{"formula": "SnTiSi8C10", "sg": "R3m", "xc": "DFT (PBEsol)", "volume of the unit cell (hexagonal axes) [Å³]": 667.3, "number of formula units Z": 3, "volume per atom [Å³]": 11.12}
{"formula": "ZnHgGeS4", "sg": "Pc", "xc": "hybrid DFT (HSE06)", "volume of the unit cell [Å³]": 328.2, "number of formula units Z": 2, "volume per atom [Å³]": 23.44}
{"formula": "Ga2Tl2Se3Te", "sg": "R3m", "xc": "r²SCAN+D3(BJ)-ATM", "volume of the unit cell (hexagonal axes) [Å³]": 702.9, "number of atoms in the cell": 24}
{"formula": "C36H30N4", "sg": "P-1", "xc": "HSE06+D3(BJ)", "remark": "doubtful: the cell isn't fully relaxed", "volume of the unit cell [Å³]": 668.3, "number of atoms in the cell": 70}
{"formula": "Ta5C3P2", "sg": "R-3m", "xc": "DFT (r2SCAN)", "cell volume V (hexagonal axes) [Å³]": 386.9, "number of formula units Z": 3, "volume per atom [Å³]": 12.90}
{"formula": "CsLi2Bi", "sg": "Pmmn", "xc": "SCAN", "volume of the conventional unit cell [Å³]": 268.6, "number of atoms in the cell": 8}
{"formula": "Ga2Au", "sg": "P4/mmm", "xc": "DFT (PBE)", "conventional cell volume (Z = 1) [Å³]": 58.39}
{"formula": "La8CoTe7", "sg": "Fm-3m", "xc": "r²SCAN+rVV10", "unit cell volume (Z = 4) [Å³]": 2131}
{"formula": "SnPb5S4Se2", "sg": "P-3m1", "xc": "r²SCAN+rVV10", "unit-cell volume (Z = 1) [Å³]": 321.2}
{"formula": "Rh2Ni4In2BC", "sg": "I4/mmm", "xc": "DFT (r2SCAN)", "cell volume (Z = 2) [Å³]": 246.4}
{"formula": "Zn3S2Se", "sg": "Imm2", "xc": "DFT (PBEsol)", "volume of the unit cell [Å³]": 242.9, "number of atoms in the cell": 12}
{"formula": "Ti(IO3)4 (titanium iodate)", "sg": "P-1", "xc": "DFT (r2SCAN)", "unit cell volume (Z = 1) [Å³]": 260.4}
{"formula": "SnSi7C8", "sg": "R3m", "xc": "SevenNet-l3i5 (machine-learned potential)", "cell volume V (hexagonal axes, 48 atoms) [Å³]": 537.6}
{"formula": "Sn6InRh4", "sg": "I-42m", "xc": "DFT (r2SCAN)", "volume of the unit cell (22 atoms) [Å³]": 463.1}
{"formula": "ZnPtAg3", "sg": "Cm", "xc": "PET-MAD-S 1.6 (machine-learned potential)", "unit cell volume (Z = 6) [Å³]": 486.4}
{"formula": "ZnCdSe2", "sg": "R3m", "xc": "Stillinger-Weber (force field)", "conventional cell volume (hexagonal axes) [Å³]": 300.9, "number of formula units Z": 3}
{"formula": "NbTaHf2Ge2", "sg": "Immm", "xc": "DFT (LDA)", "unit cell volume (12 atoms) [Å³]": 209.0}
{"formula": "Sc2TiMnRh2", "sg": "P-3m1", "xc": "DFT (r2SCAN)", "conventional cell volume (Z = 1) [Å³]": 98.64, "volume per atom [Å³]": 16.44}
{"formula": "Ca2MnPt3Ga4", "sg": "P-4m2", "xc": "DFT (r2SCAN)", "volume of the unit cell (10 atoms) [Å³]": 187.2}
{"formula": "HfCu2In", "sg": "Fm-3m", "xc": "BLYP", "volume of the unit cell (Z = 4) [Å³]": 273.5, "volume per atom [Å³]": 17.10}
{"formula": "Sn3F8 (tritin octafluoride)", "sg": "P21/c", "xc": "r²SCAN+rVV10", "cell volume (Z = 2) [Å³]": 329.9, "volume per atom [Å³]": 14.99}
{"formula": "Pb3SnS4", "sg": "Pmma", "xc": "DFT (PBEsol)", "cell volume V (16 atoms) [Å³]": 402.5}
{"formula": "TaTiO3N", "sg": "P212121", "xc": "r²SCANh", "unit-cell volume (Z = 4) [Å³]": 242.6}
{"formula": "Ba3SiS5", "sg": "Pnma", "xc": "r²SCAN+rVV10", "conventional cell volume (36 atoms) [Å³]": 967.0, "volume per atom [Å³]": 26.86}
{"formula": "alpha-MnSe", "sg": "Fm-3m", "xc": "TPSS", "remark": "not the ground state", "conventional cell volume [Å³]": 156.7, "number of formula units Z": 4}
{"formula": "hcp Cu", "sg": "P63/mmc", "xc": "PET-OMat-S (machine-learned potential)", "unit cell volume [Å³]": 23.61, "number of atoms in the cell": 2}
{"formula": "wurtzite-kesterite CZSiS", "xc": "hybrid DFT (HSE06)", "cell volume [Å³]": 293.7, "number of formula units Z": 2}
{"formula": "AgCuAl2", "sg": "Pmm2", "xc": "DFT (PBE)", "cell volume V [Å³]": 61.45, "number of atoms in the cell": 4}
{"formula": "rhombohedral barium metatitanate", "xc": "DFT (LDA)", "cell volume V (hexagonal axes, 15 atoms) [Å³]": 185.5, "volume per atom [Å³]": 12.36}
{"formula": "WMoSc2Mg2O8", "sg": "C2/m", "xc": "HISS", "remark": "not the ground state; doubtful: the cells may be in different spin or electronic states, so their differences needn't come from the stated change", "cell volume V [Å³]": 327.1, "number of formula units Z": 2}
{"formula": "ferroelectric sodium nitrite", "xc": "BLYP+D3(BJ)", "cell volume (8 atoms) [Å³]": 102.9}
{"formula": "BaSrAl4S4Se4", "sg": "C222", "xc": "PET-OMat-S (machine-learned potential)", "unit cell volume (28 atoms) [Å³]": 761.8}